First-principles data

We ran r2SCAN+rVV10 on Pt(001) on Sc2Si2O7(110) (thortveitite structure) (remark: this method failed a lab check: a work of adhesion's change between two substrates) and found that its W_sep is 0.99 J/m², its work of adhesion (lesser of the work of separation and twice the metal surface energy) is 0.99 J/m² and its contact angle is 127 °.

When Ti5Se4(100) [I4/m]/GaSb(110) [F-43m] is calculated with r2SCAN+rVV10, the minimum atom–atom distance between film and substrate is 2.66 Å and the interface dipole is -1.16 eV.